Computed values

formula	symmetry	system	functional	remark	surface energy per unit area [J/m2]
H1 Mn3 Sn1(221) slab	Pm-3m	-	r2SCAN	-	1.19
ordered Cd0.5Zn0.5Sb0.5As0.5(001) slab	P212121	-	r2SCAN	-	0.43
tetragonal Mo5Si3(110) slab	I4/mcm	top layer half a layer of Si, then 2 Mo	r2SCAN	-	2.47
Cu1 Ga2 Te4(100) slab	I-4	-	r2SCAN	-	0.28
Cs1 Si1 Te4 Tl1 Zn1(11-1) slab	C2/c	-	r2SCAN	-	0.14
Ho4AlS2	Cmcm	(130) surface	r²SCAN+rVV10	-	1.11
Au4 In1 Si1(100) slab	P-1	4.5 Å film	HSE06	doubtful: it includes the strain energy of another functional's geometry	0.65
Al1 La2 Zn1(001) slab	P4/mmm	top layer half a layer of Zn, then La	r2SCAN	-	1.09
Ga2 Pt2 Sc1 Zn2(0001) slab	R-3m	6.9 Å film	HSE06	doubtful: it includes the strain energy of another functional's geometry	1.24
Al6 Be2 Hf1 Ru3(10-10) slab	P6/mmm	-	r2SCAN	-	1.94
Al1 Nb4 Pt1 Ta2(121) slab	Pmmm	-	r2SCAN	-	2.40
Cr1 La1 O4 Sr1(110) slab	I4mm	top layer half a layer of O, then SrLaCrO2	r²SCAN+U	-	1.33
Ag1 Au1 Zr4(110) slab	P4/mmm	4.6 Å film	PET-MAD-S 1.6 (machine-learned potential)	-	1.70
Cd2 Gd1(10-11) slab	P6/mmm	top layer Cd, then Gd	r2SCAN	-	0.89
Hg3 S2 Se1(11-20) slab	P3m1	6.3 Å film	r2SCAN	-	0.25
Ga1 Mg2 N4 Sb1(110) slab	I-4	-	r2SCAN	may be polar	1.97
beta-Nb2C	P-31m	(11-20) surface, 5.4 Å film	HISS	doubtful: it includes the strain energy of another functional's geometry	3.61
Fe3 In1 N1(310) slab	Pm-3m	-	r2SCAN	-	1.28
S1 Se1 Tl1(11-1) slab	C2	-	r²SCAN+rVV10	-	0.32
Ge1 Sn1 Tb1(151) slab	Cmcm	-	r2SCAN	-	0.90
D0a MoNi3(010) slab	-	top layer half a layer of Ni, then MoNi	r2SCAN	-	2.88
PtSe	R-3m	(0001) surface, ending in Se over Pt	r²SCAN+rVV10	-	0.33
Cd2 Ho1(0001) slab	P6/mmm	top layer half a layer of Ho, then 2 Cd	r2SCAN	-	1.07
P4 S4(12-1) slab	P21/c	-	r²SCAN+rVV10	-	0.17
baddeleyite-type NbON(100) slab	-	-	r2SCAN	-	1.31
Ba1 Mo3 O10(100) slab	P21/c	-	r2SCAN	-	0.22
Ag4 In9 Y11(230) slab	Cmmm	-	r2SCAN	-	1.04
Ba31CaTi7SiN32	P1	(011) surface	r2SCAN	perhaps lowered by a distortion	0.64
B1 Ga3 O6(011) slab	Pnma	-	r²SCAN+rVV10	-	1.69
La2 Ru1(001) slab	Pnma	-	r2SCAN	-	0.74
Se2 Te1 Tl1(101) slab	P-1	-	r²SCAN+rVV10	perhaps lowered by a distortion	0.25
CoCu3Be8	R3m	(0001) surface	r2SCAN	-	2.32